{"formula": "tetragonal Al2Ga2Eu", "sg": "I4/mmm", "xc": "DFT-PBEsol", "ħω_p (majority spin) [eV]": 2.2, "ħω_p (minority spin) [eV]": 3.0, "minority-spin density of states at the Fermi level [per eV per atom]": 0.15, "electron-phonon mass enhancement parameter λ of minority-spin carriers": 0.36}
{"formula": "tetragonal CaRbCl3", "sg": "P4/mbm", "xc": "WC", "E_form [eV per atom]": -2.47}
{"formula": "orthorhombic Sn2Ca", "sg": "Cmcm", "xc": "DFT-PBEsol", "ρ [g/cc]": 5.790, "mean nearest-neighbour (NN) spacing [Å]": 3.147, "lattice parameter a [Å]": 4.678, "cell length b [Å]": 15.72, "c [Å]": 4.329, "average distance from the Sn site to its first coordination shell [Å]": 3.220}
{"formula": "tetragonal BeCN2", "sg": "I-4m2", "case": "S on the N site (S_N)", "xc": "r²SCAN with HSE06 band edges", "ZPL energy for hole capture by the 0 charge state [eV]": 2.56, "classical NMP hole-capture barrier (initial charge state 0) [eV]": 0.02}